[r²SCAN+U] Pr4V5Si4O22 (P-1): single-crystal elastic constant C11 = 271 GPa, single-crystal elastic constant C12 = 119 GPa, single-crystal elastic constant C13 = 93.4 GPa, single-crystal elastic constant C22 = 251 GPa, single-crystal elastic constant C23 = 118 GPa, single-crystal elastic constant C33 = 318 GPa
[r²SCAN] anhydrite II (anhydrous calcium sulfate): single-crystal elastic constant C11 = 137 GPa, single-crystal elastic constant C12 = 36.9 GPa, single-crystal elastic constant C13 = 12.9 GPa, single-crystal elastic constant C22 = 146 GPa, single-crystal elastic constant C23 = 36.0 GPa, single-crystal elastic constant C33 = 167 GPa
[r²SCAN] HfZrPd (P4/mmm): single-crystal elastic constant C11 = 224 GPa, single-crystal elastic constant C12 = 88.7 GPa, single-crystal elastic constant C13 = 113 GPa, single-crystal elastic constant C33 = 162 GPa, single-crystal elastic constant C44 = 68.7 GPa, single-crystal elastic constant C66 = 53.8 GPa
[r²SCAN+rVV10] In3GaBi (P2_1/m): single-crystal elastic constant C44 = 4.1 GPa, single-crystal elastic constant C55 = 11.4 GPa, single-crystal elastic constant C66 = 23.9 GPa, single-crystal elastic constant C15 = -3.2 GPa, single-crystal elastic constant C25 = -3.8 GPa, single-crystal elastic constant C35 = 1.1 GPa
[r²SCAN] Na3SrB5O10 (P-1): single-crystal elastic constant C11 = 105 GPa, single-crystal elastic constant C12 = 47.0 GPa, single-crystal elastic constant C13 = 45.8 GPa, single-crystal elastic constant C22 = 73.6 GPa, single-crystal elastic constant C23 = 34.1 GPa, single-crystal elastic constant C33 = 105 GPa
[r²SCAN+rVV10] C12H16N4NiO4S (C2/c): single-crystal elastic constant C46 = 0.6 GPa
[r²SCAN+rVV10] Ba2GeTe4 (Ama2): single-crystal elastic constant C44 = 12.5 GPa, single-crystal elastic constant C55 = 12.1 GPa, single-crystal elastic constant C66 = 11.4 GPa
[r²SCAN] VPt5 (Cmmm): single-crystal elastic constant C44 = 98.2 GPa, single-crystal elastic constant C55 = 134 GPa, single-crystal elastic constant C66 = 117 GPa
[r²SCAN+rVV10] Cu5(NH3)4(CN)6 (P2_1/c): single-crystal elastic constant C11 = 27.4 GPa, single-crystal elastic constant C12 = 35.2 GPa, single-crystal elastic constant C13 = 23.8 GPa, single-crystal elastic constant C22 = 111 GPa, single-crystal elastic constant C23 = 45.9 GPa, single-crystal elastic constant C33 = 35.6 GPa
[r²SCAN] CoNi3Ge4 (Pm): single-crystal elastic constant C46 = -2.4 GPa
[r²SCAN] CuMgPt2O6 (Cmmm): single-crystal elastic constant C11 = 338 GPa, single-crystal elastic constant C12 = 128 GPa, single-crystal elastic constant C13 = 107 GPa, single-crystal elastic constant C22 = 377 GPa, single-crystal elastic constant C23 = 153 GPa, single-crystal elastic constant C33 = 366 GPa
[r²SCAN] Sr2IrCuN (P4/mmm): single-crystal elastic constant C11 = 115 GPa, single-crystal elastic constant C12 = 21.3 GPa, single-crystal elastic constant C13 = 32.5 GPa, single-crystal elastic constant C33 = 368 GPa, single-crystal elastic constant C44 = 24.1 GPa, single-crystal elastic constant C66 = 21.8 GPa
[r²SCAN] ordered Mg0.25Zn0.75F2 (Cm): single-crystal elastic constant C46 = -3.8 GPa
[r²SCAN] Sr4PdPt3 (Pmm2): single-crystal elastic constant C11 = 72.0 GPa, single-crystal elastic constant C12 = 33.8 GPa, single-crystal elastic constant C13 = 35.3 GPa, single-crystal elastic constant C22 = 81.6 GPa, single-crystal elastic constant C23 = 47.0 GPa, single-crystal elastic constant C33 = 84.9 GPa
[r²SCAN] Zn2NBr (Pna2_1): single-crystal elastic constant C11 = 112 GPa, single-crystal elastic constant C12 = 43.9 GPa, single-crystal elastic constant C13 = 26.6 GPa, single-crystal elastic constant C22 = 63.9 GPa, single-crystal elastic constant C23 = 27.5 GPa, single-crystal elastic constant C33 = 90.8 GPa
[r²SCAN] YSc3Zn8 (P3m1): single-crystal elastic constant C11 = 159 GPa, single-crystal elastic constant C12 = 54.8 GPa, single-crystal elastic constant C13 = 50.5 GPa, single-crystal elastic constant C33 = 153 GPa, single-crystal elastic constant C44 = 52.2 GPa, single-crystal elastic constant C14 = -1.6 GPa
[r²SCAN] Sr2Ti6O11N2 (Cm): single-crystal elastic constant C11 = 181 GPa, single-crystal elastic constant C12 = 113 GPa, single-crystal elastic constant C13 = 86.5 GPa, single-crystal elastic constant C22 = 306 GPa, single-crystal elastic constant C23 = 108 GPa, single-crystal elastic constant C33 = 246 GPa
[r²SCAN] Y4IrAl3 (Pmm2): single-crystal elastic constant C44 = 37.5 GPa, single-crystal elastic constant C55 = 26.0 GPa, single-crystal elastic constant C66 = 64.6 GPa
[r²SCAN] Pd4Ga3Si (R3): single-crystal elastic constant C11 = 223 GPa, single-crystal elastic constant C12 = 99.3 GPa, single-crystal elastic constant C13 = 107 GPa, single-crystal elastic constant C33 = 247 GPa, single-crystal elastic constant C44 = 59.9 GPa, single-crystal elastic constant C14 = 2.7 GPa
[r²SCAN] Ta2Nb6W (P-1): single-crystal elastic constant C24 = -1.3 GPa, single-crystal elastic constant C25 = -11.6 GPa, single-crystal elastic constant C26 = -7.9 GPa, single-crystal elastic constant C34 = -1.7 GPa, single-crystal elastic constant C35 = 12.1 GPa, single-crystal elastic constant C36 = 6.9 GPa
[r²SCAN+U] MgVF6 (P-1): single-crystal elastic constant C24 = 23.5 GPa, single-crystal elastic constant C25 = 2.2 GPa, single-crystal elastic constant C26 = -1.7 GPa, single-crystal elastic constant C34 = 0.3 GPa, single-crystal elastic constant C35 = 0.0 GPa, single-crystal elastic constant C36 = -1.2 GPa
[r²SCAN] La2NiAuC (P4/mmm): single-crystal elastic constant C11 = 159 GPa, single-crystal elastic constant C12 = 55.9 GPa, single-crystal elastic constant C13 = 54.1 GPa, single-crystal elastic constant C33 = 228 GPa, single-crystal elastic constant C44 = 24.9 GPa, single-crystal elastic constant C66 = 22.3 GPa
[r²SCAN+U] NiV3(PO4)6 (P1): single-crystal elastic constant C11 = 129 GPa, single-crystal elastic constant C12 = 17.0 GPa, single-crystal elastic constant C13 = 42.4 GPa, single-crystal elastic constant C22 = 133 GPa, single-crystal elastic constant C23 = 45.2 GPa, single-crystal elastic constant C33 = 95.4 GPa
[r²SCAN] Ag3ZnAl4 (Pmn2_1): single-crystal elastic constant C44 = 45.9 GPa, single-crystal elastic constant C55 = 14.8 GPa, single-crystal elastic constant C66 = 48.4 GPa